* bixbyite lutetium(III) oxide: optB86b-vdW cell volume V 1119 Å³, number of formula units Z 16
* RbGeVI6 (P312): r²SCAN+U+rVV10 unit cell volume (9 atoms) 376.2 Å³
* ScGaN2 (P4mm): HSE06 unit cell volume 125.1 Å³, number of formula units Z 3
* CoPt4Ni4 (I4/mmm): r2SCAN conventional cell volume (Z = 2) 234.0 Å³
* Sn3S2Se4 (P3m1): r²SCAN+D3(BJ) unit cell volume (Z = 1) 226.5 Å³, volume per atom 25.17 Å³
* 2H ε-gallium(II) selenide: MACE-MPA-0+D3(BJ) (machine-learned potential) volume of the unit cell 196.7 Å³, number of formula units Z 4
* Cs2KBiCl6 (Fm-3m): PET-OMat-S (machine-learned potential) cell volume V (Z = 4) 1517 Å³
* LaPt4In (F-43m): r2SCAN volume of the conventional unit cell 456.2 Å³, number of formula units Z 4, volume per atom 19.01 Å³
* PdZn5 (P-62m): r2SCAN unit cell volume (Z = 1) 83.51 Å³
* MgCdZnO3 (Imm2): PBEsol cell volume (Z = 2) 157.4 Å³, volume per atom 13.12 Å³
* MoWC2 (P-6m2): HSE06 volume of the unit cell 40.82 Å³, number of formula units Z 1, volume per atom 10.20 Å³
* TiV3Mo8 (P-4m2): r2SCAN unit cell volume (12 atoms) 196.5 Å³
* IrRh (Pmmn): PBEsol conventional cell volume (4 atoms) 55.05 Å³
* Ba5Se4Te (Immm): PBEsol conventional cell volume 728.8 Å³, number of atoms in the cell 20
* ω-titanium: MEAM (force field) unit cell volume 53.24 Å³, number of atoms in the cell 3
* Ti4C2GeCd (P-6m2): r2SCAN unit-cell volume (8 atoms) 112.8 Å³, volume per atom 14.11 Å³